{"compound": "(001)-oriented TbRuB₂ surface", "space_group": "Pnma", "system": "outermost layer Ru, subsurface Tb", "method": "DFT-r2SCAN", "directionally averaged tensile surface stress [N/m]": 1.7}
{"compound": "(100)-oriented CaSn₃ surface", "space_group": "Pm3̄m", "system": "outermost layer a half-occupied layer of Sn, subsurface CaSn", "method": "DFT-r2SCAN", "directionally averaged tensile surface stress [N/m]": 0.2}
{"compound": "(110)-oriented Sc₃In₂Ga surface", "space_group": "P4/mmm", "system": "outermost layer Sc₃In₂Ga, subsurface Sc₃In₂Ga", "method": "DFT-r2SCAN", "directionally averaged tensile surface stress [N/m]": 2.1}
{"compound": "C12H12CdI2N6", "space_group": "P-1", "system": "(11-1) surface, ending in 2 H over 2 H and C2I", "method": "r2SCAN+rVV10", "directionally averaged tensile surface stress [N/m]": 0.1}
{"compound": "InBi", "space_group": "P63mc", "system": "(10-10) surface, ending in InBi over InBi", "method": "r2SCAN+rVV10", "directionally averaged tensile surface stress [N/m]": 0.5}
{"compound": "(311̄)-oriented Ca₆Al₂O surface", "space_group": "C2/m", "system": "outermost layer Ca, subsurface Ca and Ca", "method": "DFT-r2SCAN", "directionally averaged tensile surface stress [N/m]": 0.9}
{"compound": "Sc3RuGa2", "space_group": "P4/mmm", "system": "(100) surface, ending in half a plane of Sc over RuGa2", "method": "DFT-r2SCAN", "directionally averaged tensile surface stress [N/m]": 2.0}
{"compound": "(110)-oriented C15 LaMg₂ surface", "space_group": "Fd3̄m", "system": "outermost layer a half-occupied layer of Mg, subsurface LaMg", "method": "DFT-r2SCAN", "directionally averaged tensile surface stress [N/m]": 0.4}
{"compound": "(001)-oriented Ta₅B₂P surface", "space_group": "I4/mcm", "system": "outermost layer a half-occupied layer of P, subsurface 2 Ta", "method": "DFT-r2SCAN", "directionally averaged tensile surface stress [N/m]": 2.8}
{"compound": "(130)-oriented Sc₄AsS₂ surface", "space_group": "Cmcm", "system": "outermost layer ScAs, subsurface 2 Sc", "method": "DFT-r2SCAN", "directionally averaged tensile surface stress [N/m]": 1.5}
{"compound": "(0001)-oriented SrLaZn₂Si₂ surface", "space_group": "P3̄m1", "system": "outermost layer a half-occupied layer of Sr, subsurface ZnSi", "method": "DFT-r2SCAN", "directionally averaged tensile surface stress [N/m]": 0.0}
{"compound": "CaLaZn3", "space_group": "Cmcm", "system": "(110) surface, ending in La over Ca", "method": "DFT-r2SCAN", "directionally averaged tensile surface stress [N/m]": 0.5}
{"compound": "(001)-oriented monoclinic LaTaO₄ surface", "system": "outermost layer O, subsurface La", "method": "DFT-r2SCAN", "directionally averaged tensile surface stress [N/m]": 1.5}
{"compound": "(102)-oriented chalcopyrite CuGaSe₂ surface", "space_group": "I4̄2d", "system": "outermost layer CuGaSe₂, subsurface CuGaSe₂", "method": "DFT-r2SCAN", "directionally averaged tensile surface stress [N/m]": 0.4}
{"compound": "(100)-oriented CsYMo₂O₈ surface", "space_group": "P2/c", "system": "outermost layer a half-occupied layer of Cs, subsurface O", "method": "DFT-r2SCAN", "directionally averaged tensile surface stress [N/m]": -0.2}
{"compound": "(100)-oriented Mg₃Ru₂ surface", "space_group": "P4₁32", "system": "outermost layer Mg, subsurface Ru", "method": "DFT-r2SCAN", "directionally averaged tensile surface stress [N/m]": 1.2}